Calculated properties

UNiGe (space group Pnma) | r2SCAN | energy release (−ΔE) for reaction with water ice 3.35 eV per molecule
CsCl-type uranium monoarsenide | r2SCAN (remark: the crystal is unstable) | energy release (−ΔE) for reaction with water ice 3.95 eV per molecule
hexagonal URuSb (space group P-62m, hexagonal) | r2SCAN (remark: the crystal is unstable) | energy release (−ΔE) for reaction with water ice 3.50 eV per molecule
tetragonal UCuP2 (space group I4/mmm, tetragonal) | r2SCAN (remark: the crystal is unstable) | energy release (−ΔE) for reaction with water ice 1.33 eV per molecule
rhombohedral U2AsP (space group R-3m, rhombohedral) | r²SCAN+rVV10 | energy release (−ΔE) for reaction with water ice 2.30 eV per molecule